{"formula": "InLi2Mg2", "sg": "R-3m, No. 166", "xc": "DFT-PBEsol", "magnetic moment [μB/formula unit]": 0.00}
{"formula": "Mn2NiO6V", "sg": "P1, No. 1", "xc": "r2SCAN+U+rVV10", "magnetic moment [μB/formula unit]": 0.00}
{"formula": "AgO6SbTe", "sg": "P-31c, No. 163", "xc": "DFT (r2SCAN)", "magnetic moment [μB/formula unit]": 0.00}
{"formula": "MnTe", "sg": "F-43m", "xc": "hybrid DFT (HSE06)", "remark": "other calculations of this phase find no net moment", "total magnetic moment [μB/formula unit]": 5.0}
{"formula": "2-manganese tetraphosphide", "xc": "r2SCAN0", "total magnetic moment [μB/formula unit]": 0.00}
{"formula": "B1 gadolinium nitride", "xc": "DFT (r2SCAN)", "total magnetic moment [μB per formula unit]": 7.0}
{"formula": "Fe4Pd", "sg": "I4/mmm", "xc": "DFT-PBEsol", "remark": "other calculations of this phase find no net moment", "total spin moment [μB/formula unit]": 11.14}
{"formula": "CrH2ORb", "sg": "R-3m, No. 166", "xc": "DFT (r2SCAN)", "net moment per formula unit [μB]": 0.00}
{"formula": "Sr3(AsO4)2", "sg": "R-3m", "xc": "DFT (r2SCAN)", "total spin moment [μB per formula unit]": 0.00}
{"formula": "TlO(OH)", "sg": "Pmn21", "xc": "DFT (r2SCAN)", "magnetic moment [μB/formula unit]": 0.00}
{"formula": "Ba3P2O6", "sg": "P-1", "xc": "DFT (r2SCAN)", "total spin moment [μB/formula unit]": 0.00}
{"formula": "Sc5Ti3N8", "sg": "R-3m", "xc": "DFT (r2SCAN)", "total magnetic moment [μB/formula unit]": 0.00}
{"formula": "CsF6FeTl2", "sg": "Fm-3m, No. 225", "xc": "PBE+U", "remark": "another spin order may be lower", "magnetic moment per formula unit [μB]": 5.0}
{"formula": "N6ScTa3", "sg": "C2, No. 5", "xc": "DFT (r2SCAN)", "total magnetic moment [μB/formula unit]": 0.00}
{"formula": "Co3MnRu2", "sg": "C2/m, No. 12", "xc": "HISS", "remark": "another spin order may be lower", "net moment per formula unit [μB]": 11.97}
{"formula": "GeS5Sc2", "sg": "P63/mmc, No. 194", "xc": "r2SCAN+rVV10", "total magnetic moment [μB per formula unit]": 0.00}
{"formula": "Ca2CoRh3", "sg": "R-3m, No. 166", "xc": "optB88-vdW", "remark": "another spin order may be lower", "magnetic moment [μB/formula unit]": 1.54}
{"formula": "Cl5PbY", "sg": "C2/c, No. 15", "xc": "r2SCAN+rVV10", "net moment [μB/formula unit]": 0.00}
{"formula": "NiSeSi3Y2", "sg": "Cmcm, No. 63", "xc": "DFT (r2SCAN)", "magnetic moment [μB/formula unit]": 0.00}
{"formula": "GaInTe", "sg": "Cmcm, No. 63", "xc": "r2SCAN+rVV10", "magnetic moment [μB per formula unit]": 0.00}
{"formula": "CoFeNiPt", "sg": "Pmmm, No. 47", "xc": "rVV10", "total magnetic moment per formula unit [μ_B]": 5.52}
{"formula": "HfVS4", "sg": "P-3m1", "xc": "rev-vdW-DF2", "remark": "another spin order may be lower", "total magnetic moment per formula unit [μ_B]": 1.01}
{"formula": "Li2CrMoF8", "sg": "Cmmm", "xc": "DFT-PBE", "total spin moment [μB/formula unit]": 0.00}
{"formula": "AuGa2Pt2Sr", "sg": "Cmmm, No. 65", "xc": "DFT (r2SCAN)", "magnetic moment per formula unit [μB]": 0.00}